Computed values

* Ag$_{2}$Br$_{6}$KV (space group P1, no. 1): r2SCAN+U+rVV10 magnetization 0.083 T
* Cl$_{3}$F$_{3}$In$_{2}$Np (space group Amm2, no. 38): DFT (r2SCAN) magnetization 0.17 T
* O$_{9}$P$_{2}$Sr$_{2}$V (space group Cc, no. 9): r2SCAN+U magnetization 0.069 T
* Y$_{2}$Zn$_{3}$ (space group Cmcm, no. 63): DFT (r2SCAN) magnetization 0.046 T, electron spin polarisation at ε$_{F}$ 21 %